BaRhZnGa (R3m); r2SCAN; CIE L*: 78; CIELAB a*: 0.00; CIELAB yellow-blue coordinate b*: 2; C* (CIELAB color): 2
monoclinic Sc6Ge2Te3Se (C2/m); r2SCAN; CIE L*: 68; CIELAB a*: 4; CIELAB yellow-blue coordinate b*: 2; C* (CIELAB color): 5
tetragonal HgSnAs2 (I-42d); r2SCAN+rVV10; CIE L*: 67; CIELAB a*: 3; CIELAB yellow-blue coordinate b*: -1; C* (CIELAB color): 3
Ba3Cu2Zn2As4 (P-3m1); r2SCAN+rVV10; CIE L*: 71; CIELAB a*: -1; CIELAB yellow-blue coordinate b*: 6; C* (CIELAB color): 7
V2CP MAX phase (P63/mmc); r2SCAN; CIE L*: 77; CIELAB a*: -3; CIELAB yellow-blue coordinate b*: 7; C* (CIELAB color): 8
TiCoGa5 (P4/mmm); r2SCAN; CIE L*: 76; CIELAB a*: 0.00; CIELAB yellow-blue coordinate b*: -2; C* (CIELAB color): 2
tetragonal YTiIr2Ga (I-4m2); r2SCAN; CIE L*: 77; CIELAB a*: -6; CIELAB yellow-blue coordinate b*: 0.00; C* (CIELAB color): 6
orthorhombic WRu2Ir (Cmcm); r2SCAN; CIE L*: 82; CIELAB a*: -1; CIELAB yellow-blue coordinate b*: -1; C* (CIELAB color): 2